Calculated properties

PBEsol predicts that LaIr3GeSi (P-6m2, #187) has a volume of the unit cell of 101.8 Å³ and a number of atoms in the cell of 6.